DFT results

Formula & Symmetry & Theory & Elastic constant (C11) [GPa] & Elastic constant (C12) [GPa] & Elastic constant (C13) [GPa] & Elastic constant (C33) [GPa] & Elastic constant (C44) [GPa] & Elastic constant (C14) [GPa] \\
\hline
YMgZn$_{2}$Ga$_{2}$ & P-3m1, #164 & r²SCAN & 184 & 37.4 & 33.7 & 111 & 37.2 & 4.8 \\